Calculated properties

Q: What does r2SCAN meta-GGA give for Y2Ni7Sn3 [Cmce]?
A: The hull distance is 11 meV atom⁻¹, the energy of cohesion is 4.62 eV/atom, the Fermi-level density of states is 0.78 per eV per atom, the bare Sommerfeld coefficient is 22.0 mJ/(mol K²), the ρ is 8.27 g cm⁻³ and the heat of formation with spin-orbit effects included is -0.400 eV/atom.

Q: What does r2SCAN+rVV10 give for Ba4AgInI2 [P2/m]?
A: The hull distance is 77 meV atom⁻¹, the energy of cohesion is 3.16 eV/atom, the Fermi-level density of states is 0.54 per eV per atom, the bare Sommerfeld coefficient is 10.16 mJ/(mol K²), the ρ is 4.85 g cm⁻³ and the heat of formation with spin-orbit effects included is -0.954 eV/atom.

Task: estimate the r2SCAN meta-GGA result for Ba2Ni5Ge3 [Ibam].
Answer: hull distance 135 meV atom⁻¹, energy of cohesion 4.19 eV/atom, Fermi-level density of states 0.66 per eV per atom, bare Sommerfeld coefficient 15.6 mJ/(mol K²) and ρ 6.01 g cm⁻³

Task: estimate the PBEsol+DMFT result for TiNi2 [Fd-3m].
Answer: electronic specific-heat coefficient γ 11.415 mJ/(mol K²)

Task: estimate the r2SCAN meta-GGA result for AuSc3O6 [P-1].
Answer: CV at 50 K 21 J/(mol K), CV at 100 K 69 J/(mol K), CV at 200 K 148 J/(mol K), CV at 298 K 190 J/(mol K), CV at 600 K 231 J/(mol K) and CV at 1000 K 243 J/(mol K)

Task: estimate the r2SCAN meta-GGA result for Sr4Cu2WMoO12 [P4/m].
Answer: CV at 50 K 84 J/(mol K), CV at 100 K 200 J/(mol K), CV at 200 K 336 J/(mol K), CV at 298 K 402 J/(mol K), CV at 600 K 468 J/(mol K) and CV at 1000 K 488 J/(mol K)

Task: estimate the r2SCAN meta-GGA result for SrMgGa3 [I-4m2].
Answer: hull distance 0.0 meV atom⁻¹, energy of cohesion 2.87 eV/atom, Fermi-level density of states 0.25 per eV per atom, bare Sommerfeld coefficient 2.95 mJ/(mol K²) and ρ 4.85 g cm⁻³

Task: estimate the PBEsol+DMFT result for Ba2ZrNbO6 [Fm-3m] (2 GPa).
Answer: electronic specific-heat coefficient γ 8.70 mJ/(mol K²)